DFT results

r²SCAN run on Sr3Ag2Fe2O5Se2 (space group I4/mmm) finished: cell volume V (Z = 2) = 451.1 Å³
r²SCAN run on calcium pyroantimonate (space group Fd3̄m) finished: cell volume V (Z = 8) = 1107 Å³, volume per atom = 12.58 Å³
MEAM (force field) run on FePt4 (space group I4/m) finished: cell volume V (Z = 2) = 144.1 Å³, volume per atom = 14.41 Å³
AM05 run on MgAg2ZrSe4 (space group I-4) finished: cell volume V = 429.6 Å³, number of formula units Z = 2
HSE06 run on Cd2Hg2ZnTe5 (space group Cm) finished: cell volume V = 679.5 Å³, number of formula units Z = 2
r²SCAN run on TaPt (space group Amm2) finished: cell volume V = 198.5 Å³, number of atoms in the cell = 12
PET-OMat-S (machine-learned potential) run on ordered CdGe₀.₅Si₀.₅N₂ (space group I4̄2m) finished: cell volume V (16 atoms) = 204.6 Å³, volume per atom = 12.79 Å³
PBE run on orthorhombic sodium chromate (remark: doubtful) finished: cell volume V = 401.7 Å³, number of formula units Z = 4, volume per atom = 14.35 Å³
r²SCAN run on Hg2ZnTe3 (space group Cc) finished: cell volume V = 790.6 Å³, number of formula units Z = 4
HSE06 run on ordered Cs₁.₅K₁.₅Sb (space group R3̄m) finished: cell volume V (hexagonal axes) = 1408 Å³, number of atoms in the cell = 24, volume per atom = 58.68 Å³
PET-OMat-S (machine-learned potential) run on coloradoite (mercury telluride) finished: cell volume V (8 atoms) = 296.6 Å³, volume per atom = 37.08 Å³
r²SCAN run on lead fluoride (space group P6̄2m) finished: cell volume V = 139.6 Å³, number of atoms in the cell = 9
LDA run on Cl (space group Cmce) finished: cell volume V (8 atoms) = 172.3 Å³, volume per atom = 21.54 Å³
PBEsol run on Ti₂InS (space group R3m) finished: cell volume V (hexagonal axes, 12 atoms) = 206.6 Å³, volume per atom = 17.21 Å³
r²SCAN+U run on MgV2O3 (space group Immm) finished: cell volume V (Z = 2) = 118.1 Å³
rigid-ion Morse (force field) run on LiNbO3-type ZnSnO3 (space group R3c) finished: cell volume V (hexagonal axes) = 330.9 Å³, number of formula units Z = 6
r²SCAN run on RhIrCu₂ (space group R3m) finished: cell volume V (hexagonal axes, Z = 3) = 155.4 Å³
r²SCAN run on CeCr₂Al₂₀ (space group Fd3̄m) finished: cell volume V (Z = 8) = 2972 Å³
r²SCAN run on ZrTaNi6 (space group Pmma) finished: cell volume V = 198.1 Å³, number of atoms in the cell = 16
PBE run on Bi₂Sn₂Sb₂Te₂Se₃ (space group R3̄m) finished: cell volume V (hexagonal axes) = 1036 Å³, number of atoms in the cell = 33
r²SCAN run on GaAl₃As₄ (space group R3m) finished: cell volume V (hexagonal axes) = 548.4 Å³, number of formula units Z = 3
HSE06 run on CoNi₄Pd₃ (space group Cmmm) finished: cell volume V (16 atoms) = 211.8 Å³
r²SCAN run on Ti₅Cd (space group P2/m) finished: cell volume V (6 atoms) = 106.0 Å³, volume per atom = 17.66 Å³
PET-OMat-S (machine-learned potential) run on CaCo5 (space group P6/mmm) finished: cell volume V = 83.94 Å³, number of formula units Z = 1, volume per atom = 13.99 Å³
r²SCAN run on Ba₂La₂Ge₄O₁₃ (space group C2/c) finished: cell volume V (84 atoms) = 1284 Å³
r²SCAN+rVV10 run on KIn₅Br₆ (space group C2/m) finished: cell volume V (24 atoms) = 844.6 Å³
r²SCAN+D3(BJ)-ATM run on RbB₂NbO₆ (space group R3̄) finished: cell volume V (hexagonal axes, Z = 3) = 388.4 Å³, volume per atom = 12.95 Å³
r²SCAN+rVV10 run on Cu2SnSe2S (space group Cc) finished: cell volume V (24 atoms) = 523.0 Å³
PBE run on CoAg (space group P-6m2) finished: cell volume V (Z = 1) = 29.35 Å³, volume per atom = 14.68 Å³
SevenNet-0+D3(BJ) (machine-learned potential) run on cadmium diphosphide (space group P2₁/c) finished: cell volume V = 546.2 Å³, number of atoms in the cell = 24, volume per atom = 22.76 Å³
r²SCAN+rVV10 run on SrAgAs (space group I4₁md) finished: cell volume V (12 atoms) = 301.2 Å³
N12 run on K2PtS2 (space group Cmc21) finished: cell volume V (Z = 4) = 489.6 Å³, volume per atom = 24.48 Å³